Computed values

With DFT-r2SCAN, we obtain for tetragonal BiPaV$_{2}$O$_{8}$ [I$\bar{4}$m2, no. 119] a plasma frequency of 0.34 eV, a v$_{F}$,rms of 0.93 ×10⁵ m/s, an interconnect figure of merit ρλ of 435 ×10⁻¹⁶ Ω m², a minimum plasma frequency of 0.33 eV, a maximum plasma energy ħω_p of 0.34 eV and a resistivity × MFP along the best axis of 434 ×10⁻¹⁶ Ω m². With HSEsol, we obtain for a 2D slab of triclinic PtTeSe$_{4}$ [P$\bar{1}$, no. 2] (N = 3 layers) a computed smallest valence-to-conduction band gap at the same k-point of 0.791 eV. Calculations on monoclinic CsAsCl$_{4}$ [P2$_{1}$, no. 4] with r²SCAN+rVV10 yield a D$_{calc}$ of 3.07 g/cm³, a ΔE vs. competing phases of 58 meV per atom and a cohesive energy of the solid of 2.89 eV/atom. Calculations on monoclinic MgZnHf$_{4}$In$_{6}$ [C2/m, no. 12] with DFT-r2SCAN yield a volume per atom of 20.8 Å3/atom. Calculations on Mg3Pb4S7 [R-3m] (+2.25% uniaxial strain along [0001]) with DFT-HSE06 yield a computed smallest valence-to-conduction band gap at the same k-point of 1.483 eV. With DFT-r2SCAN, we obtain for rhombohedral Be$_{2}$Cd$_{2}$HgSe$_{5}$ [R3m, no. 160] a computed band gap E$_{g}$ of 0.68 eV. With r²SCAN+rVV10, we obtain for Zr2TiS3Cl3 [P21/m] a D$_{calc}$ of 3.55 g/cm³, a ΔE vs. competing phases of 92 meV per atom and a cohesive energy of the solid of 5.20 eV/atom. Calculations on BaWO4 [P21/c] (at 600 K) with DFT-r2SCAN yield an intragranular κ$_{lat}$ along the a axis (grain size 100 nm) of 0.91 W m⁻¹ K⁻¹, a lattice contribution to the thermal conductivity along b within one grain of size 100 nm of 1.0 W m⁻¹ K⁻¹ and a phonon thermal conductivity in the c direction inside one 100 nm grain of 0.73 W m⁻¹ K⁻¹. Calculations on the (10-11) surface of Ca2Cu17 [R-3m] with the study of adsorption in HSE06+D4 (starting from r²SCAN's structures) yield a HSE06+D4 adsorption energy of hydrogen of -0.30 eV. Calculations on K2UO4 [I4/mmm] with r²SCAN with spin–orbit coupling yield an a-axis Seebeck coefficient α$_{a}$ (undoped, T = 900 K) of 706 μV/K and an intrinsic c-axis thermopower at 900 K of 933 μV/K. With DFT-HSE06, we obtain for tetragonal InSiAsO$_{6}$ [P4$_{2}$nm, no. 102] a volume per atom of 9.7 Å3/atom. Calculations on tetragonal TiIrRhIn [I$\bar{4}$m2, no. 119] (ε$_{biax}$ = +0.5% in the (001) plane) with DFT (LDA) yield a density of states within about 0.2 eV of the Fermi energy of 0.300 states/eV per atom, an average v$_{F}$ of 6.215 10⁵ m/s, a strain energy of 0.516 meV per atom and a ⟨σ$_{∥}$⟩ (tension positive) of 1.359 GPa.